DFT results

N-Si glass (42.9 at.% Si, balance N), Ba_Si center, mean over sites by HSE06 hybrid DFT (remark: this method missed its lab check in oxides; a learned potential made the glass; only 2 of 6 sites gave a value) => vertical CTL (-2 → -1) vs. VBM 0.86 eV, E_CBM − ε_vert(-2→-1) 3.48 eV